[r²SCAN + SOC] InSe₂ (C2/m) (remark: The undoped crystal's own electrons and holes change the coefficient by 10 μV/K or more up to 10¹⁸ per cm³ at 600 K and up to 10¹⁹ at 900 K, and the second set's often at heavier doping and lower temperature too. Those values, of which some even have their sign reversed, hang on the gap, and on giving electrons and holes the same relaxation time. r2SCAN usually makes a gap too narrow. HSE06 gives these bands a gap of 0.87 eV): undoped conductivity over relaxation time (300 K) = 8.8e-05 ×10¹⁸ per Ω m s, undoped conductivity over relaxation time (600 K) = 0.036 ×10¹⁸ per Ω m s, undoped conductivity over relaxation time (900 K) = 0.34 ×10¹⁸ per Ω m s
[r²SCAN + SOC] Pt₂CuAl (P4/mmm) (remark: The undoped crystal's own electrons and holes change the coefficient by 10 μV/K or more up to 10²¹ per cm³ at 300 K, up to 10²¹ at 600 K and up to 10²¹ at 900 K, and the second set's often at heavier doping and lower temperature too. Those values hang on the overlap, and on giving electrons and holes the same relaxation time): undoped conductivity over relaxation time (300 K) = 350 ×10¹⁸ per Ω m s, undoped conductivity over relaxation time (600 K) = 350 ×10¹⁸ per Ω m s, undoped conductivity over relaxation time (900 K) = 350 ×10¹⁸ per Ω m s
[HSE06 + SOC] ordered ZrSb₀.₅P₀.₅ (P6₃/mmc): undoped conductivity over relaxation time (a, 300 K) = 130 ×10¹⁸ per Ω m s, undoped conductivity over relaxation time (a, 600 K) = 140 ×10¹⁸ per Ω m s, undoped conductivity over relaxation time (a, 900 K) = 150 ×10¹⁸ per Ω m s, undoped conductivity over relaxation time (c, 300 K) = 93 ×10¹⁸ per Ω m s, undoped conductivity over relaxation time (c, 600 K) = 97 ×10¹⁸ per Ω m s, undoped conductivity over relaxation time (c, 900 K) = 110 ×10¹⁸ per Ω m s
[r²SCAN + SOC] Bi₄O₄Se₃ (Amm2) (remark: The undoped crystal's own electrons and holes change the coefficient by 10 μV/K or more up to 10¹⁹ per cm³ at 600 K and up to 10¹⁹ at 900 K, and the second set's often at heavier doping and lower temperature too. Those values hang on the gap, and on giving electrons and holes the same relaxation time. r2SCAN usually makes a gap too narrow. HSE06 gives these bands a gap of 0.71 eV): undoped conductivity over relaxation time (a, 300 K) = 0.0012 ×10¹⁸ per Ω m s, undoped conductivity over relaxation time (a, 600 K) = 0.12 ×10¹⁸ per Ω m s, undoped conductivity over relaxation time (a, 900 K) = 0.69 ×10¹⁸ per Ω m s, undoped conductivity over relaxation time (b, 300 K) = 0.0025 ×10¹⁸ per Ω m s, undoped conductivity over relaxation time (b, 600 K) = 0.27 ×10¹⁸ per Ω m s, undoped conductivity over relaxation time (b, 900 K) = 1.6 ×10¹⁸ per Ω m s
[HSE06 + SOC] In₃AsSe₃ (Pmn2₁): undoped conductivity over relaxation time (a, 600 K) = 0.00036 ×10¹⁸ per Ω m s, undoped conductivity over relaxation time (a, 900 K) = 0.016 ×10¹⁸ per Ω m s, undoped conductivity over relaxation time (b, 600 K) = 0.00023 ×10¹⁸ per Ω m s, undoped conductivity over relaxation time (b, 900 K) = 0.010 ×10¹⁸ per Ω m s, undoped conductivity over relaxation time (c, 600 K) = 0.00026 ×10¹⁸ per Ω m s, undoped conductivity over relaxation time (c, 900 K) = 0.012 ×10¹⁸ per Ω m s
[r²SCAN + SOC] BiInS (C2/m) (remark: The undoped crystal's own electrons and holes change the coefficient by 10 μV/K or more up to 10¹⁹ per cm³ at 600 K and up to 10¹⁹ at 900 K, and the second set's often at heavier doping and lower temperature too. Those values hang on the gap, and on giving electrons and holes the same relaxation time. r2SCAN usually makes a gap too narrow. HSE06 gives these bands a gap of 0.41 eV): undoped conductivity over relaxation time (third, 300 K) = 0.0016 ×10¹⁸ per Ω m s, undoped conductivity over relaxation time (third, 600 K) = 0.086 ×10¹⁸ per Ω m s, undoped conductivity over relaxation time (third, 900 K) = 0.38 ×10¹⁸ per Ω m s
[r²SCAN + SOC] Sr₅Sn₂P₆ (Pbam) (remark: The undoped crystal's own electrons and holes change the coefficient by 10 μV/K or more up to 10¹⁸ per cm³ at 600 K and up to 10¹⁹ at 900 K, and the second set's often at heavier doping and lower temperature too. Those values hang on the gap, and on giving electrons and holes the same relaxation time. r2SCAN usually makes a gap too narrow. HSE06 gives these bands a gap of 1.02 eV): undoped conductivity over relaxation time (a, 600 K) = 0.0034 ×10¹⁸ per Ω m s, undoped conductivity over relaxation time (a, 900 K) = 0.043 ×10¹⁸ per Ω m s, undoped conductivity over relaxation time (b, 600 K) = 0.0049 ×10¹⁸ per Ω m s, undoped conductivity over relaxation time (b, 900 K) = 0.066 ×10¹⁸ per Ω m s, undoped conductivity over relaxation time (c, 600 K) = 0.021 ×10¹⁸ per Ω m s, undoped conductivity over relaxation time (c, 900 K) = 0.33 ×10¹⁸ per Ω m s
[r²SCAN + SOC] LaMgGa (P6̄2m) (remark: The undoped crystal's own electrons and holes change the coefficient by 10 μV/K or more up to 10²⁰ per cm³ at 300 K, up to 10²¹ at 600 K and up to 10²¹ at 900 K, and the second set's often at heavier doping and lower temperature too. Those values, of which some even have their sign reversed, hang on the overlap, and on giving electrons and holes the same relaxation time. r2SCAN can close a real gap. HSE06 gives these bands no gap): undoped conductivity over relaxation time (300 K) = 23 ×10¹⁸ per Ω m s, undoped conductivity over relaxation time (600 K) = 28 ×10¹⁸ per Ω m s, undoped conductivity over relaxation time (900 K) = 36 ×10¹⁸ per Ω m s
[r²SCAN + SOC] TbSF (P4/nmm): undoped conductivity over relaxation time (a, 900 K) = 0.00034 ×10¹⁸ per Ω m s, undoped conductivity over relaxation time (c, 900 K) = 9.1e-05 ×10¹⁸ per Ω m s
[r²SCAN + SOC] Cu2WSe4 (I-42m) (remark: The undoped crystal's own electrons and holes change the coefficient by 10 μV/K or more up to 10¹⁸ per cm³ at 900 K, and the second set's often at heavier doping and lower temperature too. Those values hang on the gap, and on giving electrons and holes the same relaxation time. r2SCAN usually makes a gap too narrow. HSE06 gives these bands a gap of 1.89 eV): undoped conductivity over relaxation time (900 K) = 0.0035 ×10¹⁸ per Ω m s
[HSE06 + SOC] Sr₄Bi₂O (I4/mmm): undoped conductivity over relaxation time (a, 600 K) = 0.00085 ×10¹⁸ per Ω m s, undoped conductivity over relaxation time (a, 900 K) = 0.026 ×10¹⁸ per Ω m s, undoped conductivity over relaxation time (c, 600 K) = 0.00023 ×10¹⁸ per Ω m s, undoped conductivity over relaxation time (c, 900 K) = 0.0078 ×10¹⁸ per Ω m s
[r²SCAN + SOC] ZnSnAsP (Cc) (remark: The undoped crystal's own electrons and holes change the coefficient by 10 μV/K or more up to 10¹⁸ per cm³ at 900 K, and the second set's often at heavier doping and lower temperature too. Those values hang on the gap, and on giving electrons and holes the same relaxation time. r2SCAN usually makes a gap too narrow. HSE06 gives these bands a gap of 1.14 eV): undoped conductivity over relaxation time (600 K) = 0.0028 ×10¹⁸ per Ω m s, undoped conductivity over relaxation time (900 K) = 0.054 ×10¹⁸ per Ω m s
[HSE06 + SOC] Ag₂BiScS₄ (P2/m): undoped conductivity over relaxation time (600 K) = 6.8e-05 ×10¹⁸ per Ω m s, undoped conductivity over relaxation time (900 K) = 0.0068 ×10¹⁸ per Ω m s
[r²SCAN + SOC] NaAsS₂ (P2₁/c): undoped conductivity over relaxation time (900 K) = 0.00083 ×10¹⁸ per Ω m s
[r²SCAN + SOC] PrAuSn (P6₃mc) (remark: The undoped crystal's own electrons and holes change the coefficient by 10 μV/K or more up to 10²⁰ per cm³ at 300 K, up to 10²⁰ at 600 K and up to 10²⁰ at 900 K, and the second set's often at heavier doping and lower temperature too. Those values, of which some even have their sign reversed, hang on the overlap, and on giving electrons and holes the same relaxation time. r2SCAN can close a real gap. In the DFT code and without spin-orbit coupling, HSE06 gives these bands no gap): undoped conductivity over relaxation time (300 K) = 39 ×10¹⁸ per Ω m s, undoped conductivity over relaxation time (600 K) = 44 ×10¹⁸ per Ω m s, undoped conductivity over relaxation time (900 K) = 48 ×10¹⁸ per Ω m s
[r²SCAN + SOC] BaAuAs (P6₃/mmc) (remark: The undoped crystal's own electrons and holes change the coefficient by 10 μV/K or more up to 10²⁰ per cm³ at 300 K, up to 10²⁰ at 600 K and up to 10²⁰ at 900 K, and the second set's often at heavier doping and lower temperature too. Those values, of which some even have their sign reversed, hang on the overlap, and on giving electrons and holes the same relaxation time. r2SCAN can close a real gap): undoped conductivity over relaxation time (300 K) = 18 ×10¹⁸ per Ω m s, undoped conductivity over relaxation time (600 K) = 21 ×10¹⁸ per Ω m s, undoped conductivity over relaxation time (900 K) = 25 ×10¹⁸ per Ω m s
[HSE06 + SOC] Ba2Si (Pnma): undoped conductivity over relaxation time (a, 300 K) = 0.0017 ×10¹⁸ per Ω m s, undoped conductivity over relaxation time (a, 600 K) = 0.10 ×10¹⁸ per Ω m s, undoped conductivity over relaxation time (a, 900 K) = 0.53 ×10¹⁸ per Ω m s, undoped conductivity over relaxation time (b, 300 K) = 0.0038 ×10¹⁸ per Ω m s, undoped conductivity over relaxation time (b, 600 K) = 0.21 ×10¹⁸ per Ω m s, undoped conductivity over relaxation time (b, 900 K) = 1.0 ×10¹⁸ per Ω m s
[HSE06 + SOC] SrNbO2N (Ima2): undoped conductivity over relaxation time (a, 900 K) = 0.0067 ×10¹⁸ per Ω m s, undoped conductivity over relaxation time (b, 900 K) = 0.0024 ×10¹⁸ per Ω m s, undoped conductivity over relaxation time (c, 900 K) = 0.00011 ×10¹⁸ per Ω m s
[r²SCAN + SOC] yttrium pentaphosphide (YP₅) (P2₁/m) (remark: The undoped crystal's own electrons and holes change the coefficient by 10 μV/K or more up to 10¹⁹ per cm³ at 600 K and up to 10²⁰ at 900 K, and the second set's often at heavier doping and lower temperature too. Those values, of which some even have their sign reversed, hang on the gap, and on giving electrons and holes the same relaxation time. r2SCAN usually makes a gap too narrow. HSE06 gives these bands a gap of 0.70 eV): undoped conductivity over relaxation time (300 K) = 0.0024 ×10¹⁸ per Ω m s, undoped conductivity over relaxation time (600 K) = 0.16 ×10¹⁸ per Ω m s, undoped conductivity over relaxation time (900 K) = 0.86 ×10¹⁸ per Ω m s
[r²SCAN + SOC] ScPSe2S2 (P-1): undoped conductivity over relaxation time (best conducting, 900 K) = 0.00072 ×10¹⁸ per Ω m s, undoped conductivity over relaxation time (second, 900 K) = 0.00059 ×10¹⁸ per Ω m s, undoped conductivity over relaxation time (third, 900 K) = 0.00014 ×10¹⁸ per Ω m s
[r²SCAN + SOC] Re₄Si₇ (Cm) (remark: The undoped crystal's own electrons and holes change the coefficient by 10 μV/K or more up to 10¹⁹ per cm³ at 300 K, up to 10²⁰ at 600 K and up to 10²⁰ at 900 K, and the second set's often at heavier doping and lower temperature too. Those values, of which some even have their sign reversed, hang on the overlap, and on giving electrons and holes the same relaxation time. HSE06 gives these bands a gap of 0.25 eV): undoped conductivity over relaxation time (300 K) = 3.6 ×10¹⁸ per Ω m s, undoped conductivity over relaxation time (600 K) = 7.2 ×10¹⁸ per Ω m s, undoped conductivity over relaxation time (900 K) = 12 ×10¹⁸ per Ω m s
[r²SCAN + SOC] cubic antiperovskite Ca₃PN: undoped conductivity over relaxation time (600 K) = 9.5e-05 ×10¹⁸ per Ω m s, undoped conductivity over relaxation time (900 K) = 0.0069 ×10¹⁸ per Ω m s
[HSE06 + SOC] ordered Hg₀.₂Cd₀.₈Se (R3m): undoped conductivity over relaxation time (a, 600 K) = 0.00080 ×10¹⁸ per Ω m s, undoped conductivity over relaxation time (a, 900 K) = 0.023 ×10¹⁸ per Ω m s, undoped conductivity over relaxation time (c, 600 K) = 0.00061 ×10¹⁸ per Ω m s, undoped conductivity over relaxation time (c, 900 K) = 0.018 ×10¹⁸ per Ω m s
[r²SCAN + SOC] HoSe₂ (P4/nmm) (remark: The undoped crystal's own electrons and holes change the coefficient by 10 μV/K or more up to 10²⁰ per cm³ at 300 K, up to 10²¹ at 600 K and up to 10²¹ at 900 K, and the second set's often at heavier doping and lower temperature too. Those values hang on the overlap, and on giving electrons and holes the same relaxation time. r2SCAN can close a real gap): undoped conductivity over relaxation time (300 K) = 600 ×10¹⁸ per Ω m s, undoped conductivity over relaxation time (600 K) = 600 ×10¹⁸ per Ω m s, undoped conductivity over relaxation time (900 K) = 590 ×10¹⁸ per Ω m s
[r²SCAN + SOC] indium(III) telluride (In₂Te₃) (Imm2) (remark: The undoped crystal's own electrons and holes change the coefficient by 10 μV/K or more up to 10¹⁸ per cm³ at 600 K and up to 10¹⁹ at 900 K, and the second set's often at heavier doping and lower temperature too. Those values, of which some even have their sign reversed, hang on the gap, and on giving electrons and holes the same relaxation time. r2SCAN usually makes a gap too narrow. HSE06 gives these bands a gap of 0.86 eV): undoped conductivity over relaxation time (c, 300 K) = 2.8e-05 ×10¹⁸ per Ω m s, undoped conductivity over relaxation time (c, 600 K) = 0.018 ×10¹⁸ per Ω m s, undoped conductivity over relaxation time (c, 900 K) = 0.21 ×10¹⁸ per Ω m s
[r²SCAN + SOC] CuGaTeSe (I2₁2₁2₁) (remark: The undoped crystal's own electrons and holes change the coefficient by 10 μV/K or more up to 10¹⁸ per cm³ at 600 K and up to 10¹⁹ at 900 K, and the second set's often at heavier doping and lower temperature too. Those values, of which some even have their sign reversed, hang on the gap, and on giving electrons and holes the same relaxation time. r2SCAN usually makes a gap too narrow. HSE06 gives these bands a gap of 1.09 eV): undoped conductivity over relaxation time (300 K) = 0.00011 ×10¹⁸ per Ω m s, undoped conductivity over relaxation time (600 K) = 0.031 ×10¹⁸ per Ω m s, undoped conductivity over relaxation time (900 K) = 0.26 ×10¹⁸ per Ω m s
[HSE06 + SOC] CaSb₂Te₄ (R3̄m): undoped conductivity over relaxation time (300 K) = 2.7e-05 ×10¹⁸ per Ω m s, undoped conductivity over relaxation time (600 K) = 0.014 ×10¹⁸ per Ω m s, undoped conductivity over relaxation time (900 K) = 0.14 ×10¹⁸ per Ω m s
[HSE06 + SOC] ordered Hg₀.₂₅Cd₀.₇₅Te (P4̄m2): undoped conductivity over relaxation time (600 K) = 0.00092 ×10¹⁸ per Ω m s, undoped conductivity over relaxation time (900 K) = 0.025 ×10¹⁸ per Ω m s
[r²SCAN + SOC] tin diselenide (SnSe₂) (R3̄m) (remark: The undoped crystal's own electrons and holes change the coefficient by 10 μV/K or more up to 10¹⁹ per cm³ at 600 K and up to 10²⁰ at 900 K, and the second set's often at heavier doping and lower temperature too. Those values, of which some even have their sign reversed, hang on the gap, and on giving electrons and holes the same relaxation time. r2SCAN usually makes a gap too narrow. HSE06 gives these bands a gap of 0.95 eV): undoped conductivity over relaxation time (a, 300 K) = 8.7e-05 ×10¹⁸ per Ω m s, undoped conductivity over relaxation time (a, 600 K) = 0.081 ×10¹⁸ per Ω m s, undoped conductivity over relaxation time (a, 900 K) = 0.97 ×10¹⁸ per Ω m s, undoped conductivity over relaxation time (c, 300 K) = 8.1e-05 ×10¹⁸ per Ω m s, undoped conductivity over relaxation time (c, 600 K) = 0.069 ×10¹⁸ per Ω m s, undoped conductivity over relaxation time (c, 900 K) = 0.78 ×10¹⁸ per Ω m s
[HSE06 + SOC] Bi5CuS8 (C2): undoped conductivity over relaxation time (300 K) = 0.0034 ×10¹⁸ per Ω m s, undoped conductivity over relaxation time (600 K) = 0.23 ×10¹⁸ per Ω m s, undoped conductivity over relaxation time (900 K) = 1.1 ×10¹⁸ per Ω m s
[r²SCAN + SOC] monoclinic dicopper tin trisulfide (remark: The undoped crystal's own electrons and holes change the coefficient by 10 μV/K or more up to 10¹⁹ per cm³ at 300 K, up to 10²⁰ at 600 K and up to 10²⁰ at 900 K, and the second set's often at heavier doping and lower temperature too. Those values, of which some even have their sign reversed, hang on the gap, and on giving electrons and holes the same relaxation time. r2SCAN usually makes a gap too narrow. HSE06 gives these bands a gap of 0.57 eV): undoped conductivity over relaxation time (300 K) = 0.88 ×10¹⁸ per Ω m s, undoped conductivity over relaxation time (600 K) = 2.3 ×10¹⁸ per Ω m s, undoped conductivity over relaxation time (900 K) = 4.5 ×10¹⁸ per Ω m s
[r²SCAN + SOC] Yb₄As₂O (I4/mmm) (remark: The undoped crystal's own electrons and holes change the coefficient by 10 μV/K or more up to 10²¹ per cm³ at 300 K, up to 10²¹ at 600 K and up to 10²¹ at 900 K, and the second set's often at heavier doping and lower temperature too. Those values, of which some even have their sign reversed, hang on the overlap, and on giving electrons and holes the same relaxation time. r2SCAN can close a real gap; The holes are so heavy that they may hop rather than move in bands, which the calculation assumes): undoped conductivity over relaxation time (a, 300 K) = 18 ×10¹⁸ per Ω m s, undoped conductivity over relaxation time (a, 600 K) = 50 ×10¹⁸ per Ω m s, undoped conductivity over relaxation time (a, 900 K) = 87 ×10¹⁸ per Ω m s, undoped conductivity over relaxation time (c, 300 K) = 7.3 ×10¹⁸ per Ω m s, undoped conductivity over relaxation time (c, 600 K) = 17 ×10¹⁸ per Ω m s, undoped conductivity over relaxation time (c, 900 K) = 28 ×10¹⁸ per Ω m s